DFT results

[GW (G0W0@r2SCAN)] two-layer pseudowollastonite (monocalcium silicate), substitutional Bi on the Si site (Bi_Si) (site 1 of 2), 1 in 6 (remark: doubtful): theoretical largest Eg near the Fermi energy = 3.323 eV
[r²SCAN] ordered Mg0.5Zn0.5Se (Pmc2_1, orthorhombic), substitutional Cl on the Se site (Cl_Se) (site 2 of 2), 1 in 16: theoretical largest Eg near the Fermi energy = 2.403 eV, theoretical energy separation between the highest filled and lowest empty states = 0.000 eV
[HSE06] Hg4S2SeTe (I-42m, tetragonal), neutral Te monovacancy (V_Te), 32-atom cell: theoretical largest Eg near the Fermi energy = 0.861 eV, theoretical energy separation between the highest filled and lowest empty states = 0.861 eV
[HISS] Ba3Ti2PbO9 (Amm2, orthorhombic), neutral Ba monovacancy (V_Ba) (site 2 of 2), 30-atom cell: theoretical largest Eg near the Fermi energy = 0.806 eV, theoretical energy separation between the highest filled and lowest empty states = 0.420 eV, total spin moment ms of the cell = 2 Bohr magnetons, maximum site-projected spin moment = 0.755 Bohr magnetons